When orthorhombic Ge$_{2}$S$_{3}$Se (Imm2) is calculated with MACE-MPA-0 (machine-learned potential), the cell volume V is 496.4 Å³, the number of formula units Z is 4 and the volume per atom is 20.68 Å³.
We ran r²SCAN on tetragonal CuHf$_{2}$HgZr$_{2}$ (P4/mmm) and found that its cell volume V is 122.2 Å³, its number of formula units Z is 1 and its volume per atom is 20.36 Å³.
We ran r²SCAN on Ca2Ga3 (Immm) and found that its cell volume V is 229.7 Å³, its number of formula units Z is 2 and its volume per atom is 22.97 Å³.
When orthorhombic Ag$_{2}$GeS$_{2}$Te (Imm2) is calculated with GGA-PBEsol, the cell volume V (Z = 2) is 292.3 Å³.
When Ga2AlN2P (P3m1) is calculated with GGA-PBEsol, the cell volume V is 164.0 Å³, the number of formula units Z is 2 and the volume per atom is 13.66 Å³.
When orthorhombic FeMn$_{2}$Pb$_{3}$ (Cmmm) is calculated with PET-OMat-S (machine-learned potential), the cell volume V (12 atoms) is 244.6 Å³.
We ran r2SCAN+rVV10 on tetragonal CdS$_{2}$Zn (I$\bar{4}$2d) and found that its cell volume V is 351.7 Å³, its number of formula units Z is 4 and its volume per atom is 21.98 Å³.
We ran vdW-DF3-opt1 on hexagonal AlCuNb (P6$_{3}$/mmc) and found that its cell volume V (6 atoms) is 88.88 Å³.